{"compound": "WP", "space_group": "P-6m2", "method": "SevenNet-0 (machine-learned potential)", "volume of the unit cell [Å³]": 29.40, "number of atoms in the cell": 2, "volume per atom [Å³]": 14.70}
{"compound": "ReGa2Ge", "space_group": "P42/mnm", "method": "DFT-r2SCAN", "unit cell volume [Å³]": 293.4, "number of formula units Z": 4}
{"compound": "Cu5Ni2O7", "space_group": "P-1", "method": "DFT-r2SCAN", "unit cell volume (Z = 1) [Å³]": 136.1}
{"compound": "Sr2Fe3O6Te", "space_group": "I-42m", "method": "DFT-r2SCAN", "cell volume V (Z = 4) [Å³]": 975.8}
{"compound": "MnWO3(SeO4)", "space_group": "C2/m", "method": "r2SCAN+U+rVV10", "unit cell volume (40 atoms) [Å³]": 522.4}
{"compound": "Sr2MoO5", "space_group": "P4mm", "method": "DFT-r2SCAN", "cell volume (8 atoms) [Å³]": 129.8}
{"compound": "lutetium oxyfluoride (LuOF)", "space_group": "P42/mmc", "method": "r2SCAN+rVV10", "volume of the unit cell (Z = 4) [Å³]": 146.6}
{"compound": "ZrOSe", "space_group": "R-3m", "method": "r2SCAN+rVV10", "unit cell volume (hexagonal axes) [Å³]": 323.8, "number of atoms in the cell": 18}